First-principles data

Zr3Al5 (Cmcm) was studied in r2SCAN meta-GGA, where its absorption cross section per particle volume (C_abs/V) for a small sphere immersed in water, 400 to 700 nm equals 13 μm²/μm³ and its absorption cross section per particle volume (C_abs/V) for a small sphere immersed in water, 700 to 1350 nm equals 5.5 μm²/μm³.

Rh2AuIn2 (P4/mbm) was studied in r2SCAN meta-GGA, where its absorption cross section per particle volume (C_abs/V) for a small sphere immersed in water, 400 to 700 nm equals 21 μm²/μm³ and its absorption cross section per particle volume (C_abs/V) for a small sphere immersed in water, 700 to 1350 nm equals 6.2 μm²/μm³.

Within r2SCAN meta-GGA, SrMg11Al (C2/m) is found to have an absorption cross section per particle volume (C_abs/V) for a small sphere immersed in water, 400 to 700 nm of 8.5 μm²/μm³ and an absorption cross section per particle volume (C_abs/V) for a small sphere immersed in water, 700 to 1350 nm of 2.2 μm²/μm³.

Dy2Ni3B6 (Cmmm) was studied in r2SCAN meta-GGA, where its absorption cross section per particle volume (C_abs/V) for a small sphere immersed in water, 400 to 700 nm equals 19 μm²/μm³ and its absorption cross section per particle volume (C_abs/V) for a small sphere immersed in water, 700 to 1350 nm equals 4.6 μm²/μm³.

Within r2SCAN meta-GGA, La2ScRh4As3 (P-4m2) is found to have an absorption cross section per particle volume (C_abs/V) for a small sphere immersed in water, 400 to 700 nm of 11 μm²/μm³ and an absorption cross section per particle volume (C_abs/V) for a small sphere immersed in water, 700 to 1350 nm of 5.4 μm²/μm³.

Sr3MgPt8 (R3m) was studied in r2SCAN meta-GGA, where its absorption cross section per particle volume (C_abs/V) for a small sphere immersed in water, 400 to 700 nm equals 19 μm²/μm³ and its absorption cross section per particle volume (C_abs/V) for a small sphere immersed in water, 700 to 1350 nm equals 5.0 μm²/μm³.

Sc2NiSi3 (Fmmm) was studied in r2SCAN meta-GGA, where its absorption cross section per particle volume (C_abs/V) for a small sphere immersed in water, 400 to 700 nm equals 13 μm²/μm³ and its absorption cross section per particle volume (C_abs/V) for a small sphere immersed in water, 700 to 1350 nm equals 5.4 μm²/μm³.

VMoB (Pnma) was studied in r2SCAN meta-GGA, where its absorption cross section per particle volume (C_abs/V) for a small sphere immersed in water, 400 to 700 nm equals 10 μm²/μm³ and its absorption cross section per particle volume (C_abs/V) for a small sphere immersed in water, 700 to 1350 nm equals 3.7 μm²/μm³.